Mo$_{3}$NbS$_{8}$, neutral missing molybdenum atom (site 3 of 3) in a sheet, 36-atom cell, from the pure elements by r2SCAN+rVV10 -> E$_{f}$ 6.87 eV
ordered GaSe$_{0.5}$S$_{0.5}$ [Pmn2$_{1}$, #31], nanosheet, 1 layer by HSE06+D3 -> calculated minimum direct energy gap 3.151 eV
BaCr$_{2}$O$_{5}$ [Pmmn, #59] by HSE -> V/N 14.2 Å3/atom
ordered Ga$_{0.25}$Sc$_{0.75}$N [C2/m, #12] by GGA-PBEsol -> E$_{form}$ -1.55 eV/atom
Cu$_{2}$LaO$_{8}$Sr$_{3}$ [Amm2, #38] by r²SCAN -> intensity reflection coefficient at 450 nm 24 %, intensity reflection coefficient at 550 nm 29 %, intensity reflection coefficient at 633 nm 33 %, intensity reflection coefficient at 650 nm 35 %
RhSn$_{2}$ [I4/mcm, #140] by GGA-PBEsol (remark: without LO-TO splitting) -> highest optical phonon frequency at Γ 233 cm^-1
(10$\bar{2}$) Ba$_{2}$H$_{4}$O surface [P2$_{1}$/m, #11] by r2SCAN+rVV10 -> γ$_{surf}$ 0.56 J m-2
Cs2KInI4 [P2/m] by r²SCAN -> min. optical phonon freq. at Γ (imag. as negative) 18.21 cm^-1, average high-frequency dielectric constant 3.241, directionally averaged long-wavelength refractive index 1.800
AlTaCl8 [Cmcm, no. 63] by r2SCAN+rVV10 -> electric field gradient V$_{zz}$ at Al 2.62 ×10²¹ V/m², asymmetry parameter η of the Al EFG tensor 0.98, magnitude of the Al quadrupole coupling constant 9.29 MHz, highest Al NQR frequency 2.46 MHz, electric field gradient V$_{zz}$ at Ta -24.7 ×10²¹ V/m², asymmetry parameter η of the Ta EFG tensor 0.50
Sn4As3 [R-3m] by r²SCAN -> superconducting Tc (mu* = 0.10) 1.2 K, superconducting Tc (mu* = 0.16) 0.32 K
SrY$_{8}$ [Fmmm, #69] by r²SCAN -> ρλ product along the least favorable axis 42.2 ×10⁻¹⁶ Ω m², spin polarisation of the current 8 %
La3Mg3Pd2In [P-62m] by r²SCAN -> ħω_p (intraband, unscreened) 3.15 eV, smallest eigenvalue of the unscreened plasma frequency tensor 2.28 eV, lowest plasmon frequency 11.52 eV, plasmonic quality factor −ε$_{1}$/ε$_{2}$ at 633 nm 0.32, fraction of incident sunlight absorbed by an opaque specimen 38 %, visible light transmittance of a 10 nm film 28 %